Calculated properties

Calculations on VTaSiC3 (P3m1) (-1% uniaxial strain along [1-100]) with CHGNet 0.3.0 (machine-learned potential) yield a strain-induced change in total energy of 0.413 meV/atom and a tension-positive uniaxial stress of -1.209 GPa. Calculations on L12 CrNi3 (Pm-3m) (-2% uniaxial strain parallel to [001]) with MEAM (force field) yield a strain-induced change in total energy of 1.708 meV/atom and a tension-positive uniaxial stress of -2.419 GPa. Calculations on Sr2Zn2As3 (C2/m) ((001)-plane biaxial strain: -3.6%, cell clamped out of plane) with PBEsol yield a strain-induced change in total energy of 29.16 meV/atom and a mean in-plane stress (negative in compression) of -5.748 GPa. With Stillinger-Weber (force field), we obtain for ZnHg4Se2Te3 (I-4m2) (+0.5% biaxial strain in the (001) plane) a strain-induced change in total energy of 0.269 meV/atom and a mean in-plane stress (negative in compression) of 0.284 GPa. With r2SCAN, we obtain for RbCdSbCl6 (P312) ((0001)-plane biaxial strain: +1.2%) a strain-induced change in total energy of 0.844 meV/atom and a mean in-plane stress (negative in compression) of 0.356 GPa. Calculations on CsRbNaYCl6 (F-43m) ((001)-plane biaxial strain: -2.4%, cell clamped out of plane) with LDA yield a strain-induced change in total energy of 9.209 meV/atom and a mean in-plane stress (negative in compression) of -2.417 GPa. With PBEsol, we obtain for SrPtO3 (Imma) ((100)-plane biaxial strain: -2%) a strain-induced change in total energy of 10.03 meV/atom and a mean in-plane stress (negative in compression) of -6.627 GPa. Calculations on SnSi3 (Imm2) (+0.8% uniaxial strain along [001]) with GFN1-xTB (tight binding) yield a strain-induced change in total energy of 0.467 meV/atom and a tension-positive uniaxial stress of 0.753 GPa. Calculations on Be5Pt (F-43m) (-3.6% biaxial strain in the (001) plane, other dimensions held) with PET-OMat-S (machine-learned potential) yield a strain-induced change in total energy of 35.19 meV/atom and a mean in-plane stress (negative in compression) of -19.12 GPa. With r2SCAN, we obtain for TlSe-type In0.5Ga0.5Te (I4/mcm) (+3% strain along the [100] axis, no transverse cell relaxation) a strain-induced change in total energy of 2.649 meV/atom and a tension-positive uniaxial stress of 0.955 GPa. Calculations on ordered YSb0.2P0.8 (Immm) ([010], [001] shear strain component = +2.25%) with SevenNet-0 (machine-learned potential) yield a strain-induced change in total energy of 0.899 meV/atom and a shear stress of 0.516 GPa. With r2SCAN, we obtain for Ga4AlSb5 (Imm2) (+4.5% shear strain between [001] and [010]) a strain-induced change in total energy of 7.861 meV/atom and a shear stress of 1.930 GPa. With PBEsol, we obtain for B2 FeV ((001)-plane biaxial strain: -2%) (remark: doubtful) a strain-induced change in total energy of 5.905 meV/atom. Calculations on KInO2 (P63/mmc) ((11-20)-plane biaxial strain: -1%) with N12 yield a strain-induced change in total energy of 1.965 meV/atom and a mean in-plane stress (negative in compression) of -1.900 GPa. Calculations on B20 MnSi (P213) (+1% biaxial strain in the (110) plane) with CHGNet 0.3.0 (machine-learned potential) yield a strain-induced change in total energy of 0.967 meV/atom and a mean in-plane stress (negative in compression) of 1.171 GPa. With r2SCAN, we obtain for 2H-ScCuO2 (P63/mmc) (+1.12% shear strain between [0001] and [11-20]) a strain-induced change in total energy of 0.110 meV/atom and a shear stress of 0.229 GPa. Calculations on Li4NCl (R-3m) ((0001)-plane biaxial strain: -1%) with PET-OMat-S (machine-learned potential) yield a strain-induced change in total energy of 0.894 meV/atom and a mean in-plane stress (negative in compression) of -1.157 GPa. With GFN1-xTB (tight binding), we obtain for Pb4SnSe2Te3 (R-3m) ((0001)-plane biaxial strain: +0.75%) a strain-induced change in total energy of 0.761 meV/atom and a mean in-plane stress (negative in compression) of 0.570 GPa. Calculations on ZrTeS4 (P2/m) ([100], [010] shear strain component = +5.4%) with r2SCAN+D3(BJ) yield a strain-induced change in total energy of 2.027 meV/atom and a shear stress of 0.500 GPa. Calculations on LaMnSiN (P4/nmm) (-1.2% uniaxial strain along [001]) with PET-OMat-S (machine-learned potential) yield a strain-induced change in total energy of 1.358 meV/atom and a tension-positive uniaxial stress of -2.349 GPa. With r2SCAN, we obtain for InAl2N3 (P-3m1) (+1.6% uniaxial strain along [11-20]) a strain-induced change in total energy of 2.841 meV/atom and a tension-positive uniaxial stress of 5.987 GPa. With PBEsol, we obtain for rutile SnO2 (P42/mnm) ([001], [110] shear strain component = +1.2%) a strain-induced change in total energy of 0.490 meV/atom and a shear stress of 1.074 GPa. Calculations on zinc-blende BP (-1.6% uniaxial strain parallel to [001]) with GFN1-xTB (tight binding) yield a strain-induced change in total energy of 2.493 meV/atom and a tension-positive uniaxial stress of -4.166 GPa. Calculations on Sb2Se2Te (R-3m) (+2% uniaxial strain parallel to [0001]) with r2SCAN+D4 yield a strain-induced change in total energy of 0.836 meV/atom and a tension-positive uniaxial stress of 0.487 GPa. Calculations on LiLa2RuO6 (P21/c) (+2.4% biaxial strain in the (001) plane) with SevenNet-l3i5 (machine-learned potential) yield a strain-induced change in total energy of 6.393 meV/atom and a mean in-plane stress (negative in compression) of 3.287 GPa. Calculations on Be2Sn2PAs3 (C2) ((001)-plane biaxial strain: +1.5%) with rMS-RPBEl yield a strain-induced change in total energy of 4.075 meV/atom and a mean in-plane stress (negative in compression) of 1.962 GPa. With GFN1-xTB (tight binding), we obtain for V2TiSiC4 (P3m1) (+2.25% uniaxial strain parallel to [0001]) a strain-induced change in total energy of 2.371 meV/atom and a tension-positive uniaxial stress of 3.006 GPa. Calculations on Mn2RuAuSb2 (P-4m2) (+3% uniaxial strain parallel to [110]) with PET-OMat-S (machine-learned potential) yield a strain-induced change in total energy of 3.609 meV/atom and a tension-positive uniaxial stress of 1.936 GPa. With PET-MAD-S 1.6 (machine-learned potential), we obtain for AgCuHgGeS4 (I-4) (-1% uniaxial strain parallel to [100]) a strain-induced change in total energy of 0.163 meV/atom and a tension-positive uniaxial stress of -0.283 GPa. Calculations on Li3N (Pm-3m) (+1.5% uniaxial strain parallel to [001]) with PBEsol yield a strain-induced change in total energy of 0.847 meV/atom and a tension-positive uniaxial stress of 1.597 GPa. Calculations on HfS3 (P21/m) (+1% strain along the [010] axis, no transverse cell relaxation) with rev-vdW-DF2 yield a strain-induced change in total energy of 0.900 meV/atom and a tension-positive uniaxial stress of 1.526 GPa. With SG4, we obtain for Sn7S2Se2Te3 (R-3m) ((0001)-plane biaxial strain: +1.2%) a strain-induced change in total energy of 1.695 meV/atom and a mean in-plane stress (negative in compression) of 0.858 GPa.